First-principles data

According to r²SCAN, Ga3AuBa2 (Fmmm, #69) has an electrons per atom (filled shells, Ga 4p) of 2.6 and a band centre from the Fermi level (filled shells, Ga 4p) of -2.10 eV.
According to HSE06, an interstitial Pt atom in a-O-La-Si (18.2 at.% La and 18.2 at.% Si, balance O) (average over sites) (remark: this method failed its lab check; a learned potential made the glass) has an effective correlation energy U (charge +2) of 2.31 eV, an effective correlation energy U (charge +1) of -0.76 eV and an effective correlation energy U (charge 0) of 2.54 eV.